DFT results

We ran r²SCAN+rVV10 on scheelite-type BaMoO4 (I41/a, no. 88) and found that its ρ is 5.00 g/cc, its formation energy with respect to competing phases is -92 meV per atom and its E_coh is 6.06 eV atom⁻¹. When it is measured, the density is 4.975 g/cm³ (scheelite).
We ran r2SCAN on Sr3Ca2SnS6 (C2/m) and found that its ρ is 3.52 g/cc, its formation energy with respect to competing phases is 42 meV per atom and its E_coh is 4.64 eV atom⁻¹.
When orthorhombic GeSe is calculated with r²SCAN+rVV10, the ρ is 5.40 g/cc, the formation energy with respect to competing phases is 41 meV per atom and the E_coh is 3.58 eV atom⁻¹. When it is measured, the density is 5.6 g/cm³ and the cohesive energy is 642 kJ/mol (heats of formation).
When thallium molybdenum oxide (Tl2MoO4) (C2, no. 5) is calculated with r2SCAN, the ρ is 6.91 g/cc, the formation energy with respect to competing phases is -85 meV per atom and the E_coh is 4.68 eV atom⁻¹.
We ran r2SCAN on α-O8Pb3V2 (C2, no. 5) and found that its ρ is 7.11 g/cc and its E_coh is 5.19 eV atom⁻¹.
We ran r²SCAN+D4 on Cl2HP (P-1, no. 2) and found that its ρ is 1.93 g/cc and its formation energy with respect to competing phases is 59 meV per atom.
We ran r2SCAN on sodium bismuth copper oxide (NaBiCu2O4) (Fmm2, no. 42) and found that its ρ is 6.86 g/cc, its formation energy with respect to competing phases is 65 meV per atom, its E_coh is 3.87 eV atom⁻¹ and its DOS at the Fermi level is 0.05 per eV per atom.
We ran r²SCAN+U on manganese vanadium oxide (MnV2O7) (C2, no. 5) and found that its ρ is 3.59 g/cc and its formation energy with respect to competing phases is 30 meV per atom.
We ran r2SCAN on potassium palladium germanide (KPd2Ge2) (I4/mmm, no. 139) and found that its ρ is 6.42 g/cc, its formation energy with respect to competing phases is 49 meV per atom, its E_coh is 3.74 eV atom⁻¹ and its DOS at the Fermi level is 0.43 per eV per atom.
We ran r2SCAN on F2OPa (P63/mmc, no. 194) and found that its ρ is 9.39 g/cc, its formation energy with respect to competing phases is 44 meV per atom and its E_coh is 6.72 eV atom⁻¹.
When strontium thallium lead hydride (SrTl5PbH) (P4/nmm, no. 129) is calculated with r²SCAN+rVV10, the ρ is 10.01 g/cc, the formation energy with respect to competing phases is 39 meV per atom, the E_coh is 2.59 eV atom⁻¹ and the DOS at the Fermi level is 0.36 per eV per atom.
We ran r2SCAN on AgN2NaO4 (Cm, no. 8) and found that its ρ is 3.39 g/cc, its formation energy with respect to competing phases is 148 meV per atom and its E_coh is 3.65 eV atom⁻¹. In the lab, AgN2NaO4 (II, Fdd2) shows a density of 3.26 g/cm³ (298 K).
When ScCuZnP2 (P-3m1) is calculated with r2SCAN, the ρ is 4.79 g/cc and the E_coh is 4.04 eV atom⁻¹.
We ran r2SCAN on lithium calcium palladium hydride (LiCaPdH3) (P63/m, no. 176) and found that its ρ is 3.44 g/cc, its E_coh is 2.93 eV atom⁻¹ and its DOS at the Fermi level is 0.061 per eV per atom.
When NaMn3O6 (C2/m) is calculated with PBE, the ρ is 3.68 g/cc and the E_coh is 4.88 eV atom⁻¹.
We ran r2SCAN on ILiO3 (Pna21, no. 33) and found that its ρ is 4.24 g/cc, its formation energy with respect to competing phases is -64 meV per atom and its E_coh is 3.27 eV atom⁻¹. In the lab, ILiO3 (hexagonal, P63) shows a density of 4.49 g/cm³ (298 K, X-ray density).
When aragonite-type BLaO3 is calculated with r²SCAN+rVV10, the ρ is 5.37 g/cc, the formation energy with respect to competing phases is -74 meV per atom and the E_coh is 7.21 eV atom⁻¹. In the lab, BLaO3 (high-temperature monoclinic, P21/m) shows a density of 5.12 g/cm³ (X-ray density).
When intermetallic RhZn2 (Cmcm, no. 63) is calculated with PBE, the ρ is 9.28 g/cc, the formation energy with respect to competing phases is -36 meV per atom, the E_coh is 3.02 eV atom⁻¹ and the DOS at the Fermi level is 0.23 per eV per atom.
When Y3Ir4Ga4 (Immm) is calculated with r2SCAN, the ρ is 10.72 g/cc, the E_coh is 5.56 eV atom⁻¹ and the DOS at the Fermi level is 0.56 per eV per atom.
When HNZr (F-43m, no. 216) is calculated with r2SCAN, the ρ is 5.62 g/cc, the formation energy with respect to competing phases is -4 meV per atom and the E_coh is 5.57 eV atom⁻¹.
We ran r2SCAN on KMgSb (P4/nmm) and found that its ρ is 3.21 g/cc, its formation energy with respect to competing phases is -125 meV per atom and its E_coh is 2.45 eV atom⁻¹.
When AgInGeSe4 (I-4) is calculated with r²SCAN+rVV10, the ρ is 5.59 g/cc, the formation energy with respect to competing phases is -16 meV per atom and the E_coh is 3.39 eV atom⁻¹.
When intermetallic Zr3Pd4Bi4 (Cm, no. 8) is calculated with PBE, the ρ is 9.33 g/cc, the formation energy with respect to competing phases is 9 meV per atom and the E_coh is 4.49 eV atom⁻¹.
When bismuth telluride (Bi8Te3) (R-3m, no. 166) is calculated with PBE, the ρ is 8.54 g/cc, the formation energy with respect to competing phases is 4 meV per atom, the E_coh is 2.61 eV atom⁻¹ and the DOS at the Fermi level is 0.079 per eV per atom.